Computed values

crystal	space group	case	functional	remark	result
Pd8SbTe2	C2/m	-	r2SCAN meta-GGA	-	DOS(E_F) 0.38 per eV per atom
Pd13Zn2	P-1	-	r2SCAN meta-GGA	-	DOS(E_F) 1.15 per eV per atom
CsRb14Tl27	P-62m	-	r2SCAN meta-GGA	-	DOS(E_F) 0.40 per eV per atom
CuSiAsSe	R3m	-	r2SCAN meta-GGA	-	D_calc 4.934 g cm⁻³; mean distance to the closest neighbouring atom 2.302 Å; a 3.871 Å; c-axis lattice parameter 19.10 Å; mean Se-site bond distance (CN = 4) 2.336 Å
La5Ga2Te2	Cmce	-	r2SCAN+rVV10	-	C44 26.0 GPa; C55 24.9 GPa; C66 11.1 GPa
MgFeP4O12	C2/c	-	r2SCAN+U	-	average frequency weighted by the Mg partial VDOS 310 cm-1; average frequency weighted by the Fe partial VDOS 211 cm-1; average frequency weighted by the P partial VDOS 645 cm-1; average frequency weighted by the O partial VDOS 535 cm-1
FeVAsO6	P42nm	-	r2SCAN+U	-	B/G 1.90; v_l 8.80 km/s; transverse elastic wave velocity v_t 4.90 km/s; average elastic wave velocity v_m 5.45 km/s; Debye temperature T_D 760 K; lower limit of lattice thermal conductivity 2.3 W m⁻¹ K⁻¹
Ca2RuInN	P4/mmm	-	r2SCAN meta-GGA	-	volume 19.5 Å^3/atom
I4/m Ti4O5(101) on Pmn21 Ag3AsS4(010)	-	-	r2SCAN+rVV10	-	closest atomic contact across the interface 2.28 Å; interface dipole -2.45 eV
Sc2Hf2C3	C2/m	-	r2SCAN meta-GGA	-	ε_2^inter(0.5 eV) 29; ε_2^inter(0.75 eV) 18; ε_2^inter(1 eV) 15; ε_2^inter(1.25 eV) 16; ε_2^inter(1.5 eV) 15; ε_2^inter(2 eV) 12
LiBaYTe3	Cmcm	-	r2SCAN+rVV10	-	energy above the convex hull 0.0 meV per atom; cohesive energy 4.36 eV atom⁻¹; D_calc 5.33 g cm⁻³; formation energy with SOC -1.739 eV atom⁻¹
Pu(TeO3)2	P2_1/c	-	r2SCAN shifted to the HSE06 gap	-	absorption threshold for vertical transitions at α = 1 μm⁻¹ 2.87 eV; theoretical absorption edge offset above E_g 0.08 eV; absorption threshold for vertical transitions at α = 10 μm⁻¹ 4.53 eV; optical absorption coefficient for vertical transitions at a wavelength of 589 nm 0.00 per μm; maximum theoretical PV efficiency for a 0.5-micrometer-thick absorber (direct absorption only) 5.9 %
In10Sn4Bi	I4/m	Si substitutional on In (8-fold site), site fraction 1/20	OFR2	doubtful: it includes the strain energy of another functional's geometry	substitution energy 0.95 eV
LiLaTh2N4	Cmcm	-	r2SCAN meta-GGA	-	number of electrons in occupied 5f states per Th atom 0.7; Th 5f-band center vs. VBM (occupied states) -1.44 eV; number of electrons in occupied 2p states per N atom 4.0; N 2p-band center vs. VBM (occupied states) -1.73 eV
bixbyite-type Tb2O3	-	600 K	r2SCAN meta-GGA	-	κ_L 6.1 W m⁻¹ K⁻¹; isotopically pure κ_ph 6.1 W m⁻¹ K⁻¹; lattice thermal conductivity κ_L for 100 nm grains 3.8 W m⁻¹ K⁻¹; lattice thermal diffusivity (D_lat) 2.3 mm²/s; ρc_v 2.58 MJ/(m³ K); anharmonic linewidth/frequency (heat-capacity-weighted, %) 3.1
Ag2AuIn	P4/mmm	-	optPBE-vdW	without LO-TO splitting	highest Γ-point phonon frequency 135 cm-1
Na2CoNiO4	C2/m	[100]–[010] shear strain: +1.8%	DFT (PBEsol)	-	density of electronic states g(E) within roughly 0.2 eV on either side of the Fermi level 0.354 states/eV per atom; near-E_F spin polarization 98.80 %; maximum spin magnetic moment on a single atom 0.812 μ_B; total energy per atom referenced to zero strain 0.644 meV per atom; shear stress τ 1.228 GPa
NdNiIn4	Cmcm	-	r2SCAN meta-GGA	-	ω_p 4.12 eV; v_F,rms 6.30 ×10⁵ m/s; ρ_0 × λ 19.9 ×10⁻¹⁶ Ω m²; lowest Drude plasma frequency 3.13 eV; maximum plasma frequency 4.79 eV; resistivity–mean free path product along the best axis 15.4 ×10⁻¹⁶ Ω m²
TeSe2	C2	-	HSE06 hybrid DFT	-	theoretical lowest direct bandgap 1.25 eV
Sr5ZrTi4O15	R-3m	-	r2SCAN meta-GGA	-	enthalpy of formation -3.47 eV atom⁻¹
BaZrS3	C2/m	-	r2SCAN+rVV10	-	B/G 2.53; v_l 4.07 km/s; transverse elastic wave velocity v_t 2.07 km/s; average elastic wave velocity v_m 2.32 km/s; Debye temperature T_D 234 K; lower limit of lattice thermal conductivity 0.53 W m⁻¹ K⁻¹
Sr4ZrN4	P-1	holes	HSE06 with spin–orbit coupling	-	peak τ-scaled power factor σS²/τ at 300 K 8.2 ×10¹⁰ W/(m K² s); peak τ-scaled power factor σS²/τ at 600 K 13 ×10¹⁰ W/(m K² s)
Ag4HgGe2S7	Cc	n-type carriers	HSE06 with spin–orbit coupling	-	peak τ-scaled power factor σS²/τ at 300 K 1.8 ×10¹⁰ W/(m K² s); peak τ-scaled power factor σS²/τ at 600 K 4.7 ×10¹⁰ W/(m K² s); peak τ-scaled power factor σS²/τ at 900 K 8.2 ×10¹⁰ W/(m K² s)
Cu2AuGa(010) slab	Pmmn	terminated by half a plane of AuGa, with 2 Cu beneath	r2SCAN meta-GGA	-	scalar surface stress ½ Tr f (positive if tensile) 1.1 N/m
La2Pd3Al2	Cmcm	-	r2SCAN meta-GGA	-	average Bader charge of La 1.49 e; average Bader charge of Pd -1.83 e; average Bader charge of Al 1.26 e
ScAlO3 perovskite	-	Sc vacancy	r2SCAN with HSE06 band edges	-	300 K emission peak width (FWHM) for capture of a CBM electron by the -2 charge state 0.71 eV
Sr2Au3Zn	Fmmm	-	r2SCAN meta-GGA	-	avg. Bader vol. (Sr) 19.2 Å^3; avg. Bader vol. (Au) 30.9 Å^3; avg. Bader vol. (Zn) 20.1 Å^3
YRh3As	I4mm	-	r2SCAN meta-GGA	-	avg. Bader vol. (Y) 14.8 Å^3; avg. Bader vol. (Rh) 18.4 Å^3; avg. Bader vol. (As) 16.1 Å^3
TiTc(100)/Cu(100), lattice match 4	-	-	r2SCAN+rVV10	-	work of separation (WoS) 3.67 J m-2; closest atomic contact across the interface 2.43 Å; contact potential difference Φ(film) − Φ(substrate) -0.463 eV
Y2RhGa6	P-3m1	-	r2SCAN meta-GGA	-	V_zz(Y) 4.98 ×10²¹ V/m²; quadrupole asymmetry parameter for yttrium 0.00; V_zz(Rh) -0.64 ×10²¹ V/m²; quadrupole asymmetry parameter for rhodium 0.00; V_zz(Ga) -4.50 ×10²¹ V/m²; quadrupole asymmetry parameter for gallium 0.71
rhombohedral GeTe(11-20)/Ba3SiO5(112)	-	-	r2SCAN+rVV10	-	work of separation (WoS) 0.55 J m-2; closest atomic contact across the interface 1.85 Å; interface dipole 2.30 eV
GaN	-	Si–Ge complex (Si_{Ga}–Ge_{Ga})	r2SCAN meta-GGA	-	binding energy E_b (positive means attraction) for Ge_{Ga}^• + Si_{Ga}^• → (Ge_{Ga}–Si_{Ga})^•• -0.53 eV